First-principles data

triclinic C13H16N4O3 (P-1, triclinic) was studied in HSE06, where its calculated energy band gap equals 4.8 eV. Within HSE06, GeSi4 (C2/m) is found to have a calculated energy band gap of 1.1 eV. Measurements on Si0.8Ge0.2 (alloy, amorphous) find an optical gap of 1.62 eV (film, hydrogenated (a-Si1-xGex:H), glow discharge). Within HSE06+D3, rhombohedral S (R-3) (at 0.5 GPa) is found to have a calculated energy band gap of 3.3 eV. When S (Fddd) at ambient pressure is measured, the band gap is 2.6 eV (300 K). Within r²SCAN+D3(BJ)-ATM, hexagonal SrSn3O4 (strontium tin oxide) (P-62c, hexagonal) is found to have a calculated energy band gap of 1.9 eV. monoclinic Sn2OH2 (C2/m, monoclinic) (fixed Sn2OF2 cell) was studied in r²SCAN+rVV10, where its calculated energy band gap equals 0.3 eV. rhombohedral Ta-Mo compound Ta2Mo5 (R-3m, rhombohedral) was studied in LDA, where its calculated energy band gap equals 0.0 eV. Within HSE06, the (100) face of tetragonal La-Fe-Sn compound LaFeSn3 (I4mm, tetragonal) (4.7-Å-thick slab) is found to have a calculated energy band gap of 0.0 eV. orthorhombic Pt-Pd-Ni-Al compound PtPdNiAl (Pmmm, orthorhombic) was studied in HISS, where its calculated energy band gap equals 0.0 eV. orthorhombic Y2ZrO5 (yttrium zirconium oxide) (Pnma, orthorhombic) was studied in HSE06, where its calculated energy band gap equals 4.7 eV. NaSbO(O2) (C2/m) was studied in DD-RSH-CAM with spin-orbit coupling, where its calculated energy band gap equals 5.0 eV. As measured, NaSbO(O2) (ilmenite, R-3) has a band gap of 3.6 eV. monoclinic Rb2PbI4 (rubidium lead iodide) (C2/m, monoclinic) was studied in r²SCAN, where its calculated energy band gap equals 2.9 eV. tetragonal Rb2InBr5 (rubidium indium bromide) (I4mm, tetragonal) was studied in HSE06, where its calculated energy band gap equals 3.5 eV. Within r²SCAN, orthorhombic Ca3ZrO5 (calcium zirconium oxide) (Cmcm, orthorhombic) is found to have a calculated energy band gap of 2.9 eV. Within HSE06, rhombohedral Cd2Pt3O8 (cadmium platinum oxide) (R-3m, rhombohedral) is found to have a calculated energy band gap of 3.3 eV. A (100) film of Ca-Mg-Cu compound CaMg2Cu4 (film thickness ~8 Å, plane indexed on the ordered lattice, Ni replacing the outermost Cu atoms) was studied in HSE06, where its calculated energy band gap equals 0.0 eV. tetragonal Ba4Sn3VO12 (barium tin vanadium oxide) (I4/mmm, tetragonal) was studied in HSE06, where its calculated energy band gap equals 2.9 eV. Within HSE06, KBa5Hf4RuTcO18 (P2/m) is found to have a calculated energy band gap of 1.1 eV. Within HSE06, the (010) face of orthorhombic Ta3W2C5 (tantalum tungsten carbide) (Immm, orthorhombic) (6.6-Å-thick slab) is found to have a calculated energy band gap of 0.0 eV. Within HISS, Cu3Al (I4/mmm) is found to have a calculated energy band gap of 0.0 eV. Within rVV10, rhombohedral Li2SnI6 (lithium tin iodide) (R-3, rhombohedral) is found to have a calculated energy band gap of 0.6 eV. rhombohedral ScInS2 (scandium indium sulfide) (R-3m, rhombohedral) was studied in MS2, where its calculated energy band gap equals 0.4 eV. monoclinic Hg2Mg3ZnS4Se2 (Pm, monoclinic) was studied in HSE06, where its calculated energy band gap equals 1.4 eV. orthorhombic Li4CuNBrCl (Imm2, orthorhombic) ((010)-plane biaxial strain: +1%) was studied in DSH, where its calculated energy band gap equals 3.9 eV. Within HSE06, Mg2ZnTe3 (Cc) is found to have a calculated energy band gap of 2.8 eV. Within HSE06, orthorhombic Au-Cu-Ag compound Au9CuAg2 (Cmmm, orthorhombic) (under 4 GPa) is found to have a calculated energy band gap of 0.0 eV. Within PBEsol+D3, RbNaCdSe2 (I-4m2) is found to have a calculated energy band gap of 1.1 eV. triclinic MgAl2VO6 (magnesium aluminum vanadium oxide) (P1, triclinic) was studied in HSE06, where its calculated energy band gap equals 3.1 eV. The (10-10) surface of Ta3Nb3Pt2 (R32) (4.2 Å film) was studied in HSE03, where its calculated energy band gap equals 0.0 eV. cubic Co8RhS8 (cobalt rhodium sulfide) (Fm-3m, cubic) was studied in HSE06, where its calculated energy band gap equals 0.0 eV. Within HISS, monoclinic Pd-Ni compound PdNi3 (C2/m, monoclinic) (NM calculation) is found to have a calculated energy band gap of 0.0 eV. Within HSE03, Heusler TiNi2In is found to have a calculated energy band gap of 0.0 eV. Within HSE06, a random alloy of In0.754Al0.246P (F-43m, cubic) is found to have a calculated energy band gap of 2.0 eV.